Calculated properties

Within DFT (r2SCAN), ZnOs₂O₆ (P4₂/mnm) is found to have an electron density-of-states effective mass of 1.4 m₀, an effective density of states in the conduction band at 300 K of 4.3e+19 cm⁻³, an energy separation to the next conduction band of the same spin of 0.19 eV, an effective hole mass of 2.6 m₀, a m*_DOS,h of 9.7 m₀ and a 300 K effective density of valence-band states NV of 7.6e+20 cm⁻³. YScPdAu (Amm2) was studied in DFT (r2SCAN), where its DOS at the Fermi level (SOC included) equals 0.57 per eV per atom. MoNi₄Rh (C2/m) was studied in DFT (r2SCAN), where its principal component of the electric field gradient at the molybdenum site equals 1.94 ×10²¹ V/m², its EFG asymmetry parameter η at the Mo site equals 0.10, its size of the Mo NMR quadrupolar coupling CQ equals 1.03 MHz, its highest Mo NQR frequency equals 0.309 MHz, its principal component of the electric field gradient at the rhodium site equals 5.28 ×10²¹ V/m² and its EFG asymmetry parameter η at the Rh site equals 0.05. Tl₂HgPdCl₆ (C2/m) was studied in r2SCAN+rVV10 shifted to the HSE06 gap, where its n (E ∥ b, λ = 589 nm) equals 2.13, its refractive index at 589 nm at 17° to the c axis equals 2.18 and its refractive index for 589 nm light polarised at an angle of 11° to the a-axis equals 2.22. Ni₃Mn₂W(PO₄)₆ (P1) was studied in r2SCAN+U, where its 3d orbital population per Ni atom (occupied states) equals 8.1, its normalized first moment of the occupied Ni 3d projected density of states about the VBM equals -2.47 eV, its 3d orbital population per Mn atom (occupied states) equals 5.0, its normalized first moment of the occupied Mn 3d projected density of states about the VBM equals -2.95 eV, its 5d orbital population per W atom (occupied states) equals 3.0 and its normalized first moment of the occupied W 5d projected density of states about the VBM equals -6.20 eV. Within r2SCAN+SOC, conduction electrons in ε-bismuth oxide is found to have a Seebeck coefficient S at T = 300 K and doping concentration 1e+18 cm⁻³ of -460 μV/K, a Seebeck coefficient S at T = 300 K and doping concentration 1e+19 cm⁻³ of -266 μV/K and a Seebeck coefficient S at T = 300 K and doping concentration 1e+20 cm⁻³ of -104 μV/K. Within DFT (r2SCAN), Cs2KAgF6 (Fm-3m) is found to have a single-axis rms displacement u_rms (Cs, 0 K) of 0.050 Å, a single-axis rms displacement u_rms (K, 0 K) of 0.054 Å, a single-axis rms displacement u_rms (Ag, 0 K) of 0.037 Å and a single-axis rms displacement u_rms (F, 0 K) of 0.081 Å. Hf₄CuZn (P4/mmm) was studied in DFT (r2SCAN), where its R(450 nm) equals 51 %, its R(550 nm) equals 52 %, its R(633 nm) equals 50 % and its R(650 nm) equals 49 %. Ba₂Pd₂Sn (Fdd2) was studied in DFT (r2SCAN), where its calculated band-gap energy (incl. SOC) equals 0.00 eV. Within r2SCAN+rVV10, C₆Al₂Cl₁₀N₂S₄ (P1̄) (pressure: 6 GPa) is found to have a calculated energy band gap of 0.98 eV. Within hybrid DFT (HSE06), Ga4CN2O (I-42m) (on the lattice of Al4CN2O) is found to have a calculated Eg (direct) of 3.403 eV. Na₂Ca₃PaS₆ (C2/m) was studied in DFT (r2SCAN), where its minimum protactinium–sulfur bond distance d_min equals 2.75 Å, its minimum calcium–sulfur bond distance d_min equals 2.80 Å and its minimum sodium–sulfur bond distance d_min equals 2.88 Å. CaCo2Ga (P63/mmc) was studied in DFT (r2SCAN), where its largest local spin moment inside an integration sphere equals 1.65 μ_B, its average spin splitting in the highest 1 eV of occupied states equals 0.012 eV, its average spin splitting within 1 eV above the conduction band minimum equals 0.010 eV, its largest transport spin polarization equals 0.0 % and its energy difference E_non-AM − EAM between the most stable non-altermagnetic and altermagnetic orders equals 0.5 meV per magnetic atom. Within hybrid DFT (HSE06), Ta₃AsP₂ (P6̄m2) (remark: without LO-TO splitting) is found to have a maximum zone-center phonon frequency (no LO-TO splitting) of 403 cm^-1. Within r2SCAN+rVV10, Y4GaI5 (C2/m) is found to have a N_4d(EF) of Y in states/(eV·Y atom) of 0.99, a N_4s(EF) of Ga in states/(eV·Ga atom) of 0.002, a N_4p(EF) of Ga in states/(eV·Ga atom) of 0.10 and a N_5p(EF) of I in states/(eV·I atom) of 0.050. Within r2SCAN+rVV10, non-crystalline Si₂₄.₄B₁₆.₂O₃₂.₁N₂₇.₃ (remark: a learned potential made the glass) is found to have a dielectric constant (electronic part) of 2.81 and a static permittivity εs of 4.98. CdNb₂O₆ (cadmium metaniobate) (Pbcn) was studied in DFT (r2SCAN), where its electronic part of the relative permittivity at the r²SCAN level equals 4.85. MgTe (magnesium telluride) (R3m) was studied in r2SCAN+rVV10 and r2SCAN, where its average LO phonon energy equals 36 meV. Mg3Ag2Sn (P4/mmm) was studied in DFT (r2SCAN), where its minimum magnesium–silver bond distance d_min equals 2.84 Å and its minimum magnesium–tin bond distance d_min equals 3.20 Å. La4PdO7 (C2/m) was studied in DFT (r2SCAN), where its stiffness coefficient c44 equals 40.0 GPa, its stiffness coefficient c55 equals 57.3 GPa, its stiffness coefficient c66 equals 82.1 GPa, its stiffness coefficient c15 equals -6.3 GPa, its stiffness coefficient c25 equals -6.6 GPa and its stiffness coefficient c35 equals 20.0 GPa. Within RPA+ on HSE06's orbitals, Snᵢ diffusion in β-silicon nitride (2+ charge state) (remark: this method missed its lab check) is found to have a migration barrier along [0 0 1] of 0.08 eV. Within DFT (r2SCAN), BaPdGa₃ (Cmcm) is found to have a R(450 nm) of 41 %, a R(550 nm) of 56 %, a R(633 nm) of 62 % and a R(650 nm) of 63 %. Within r2SCAN+rVV10, Sr₂Au₂BiSb (P6̄m2) is found to have a formation energy of -0.91 eV/atom. Within DFT (r2SCAN), SrGe₇N₁₀ (Pc) is found to have an energy above the hull (EAH) of 35 meV/atom, a cohesive energy of 4.53 eV/atom and a ρ_calc of 4.88 g/cc.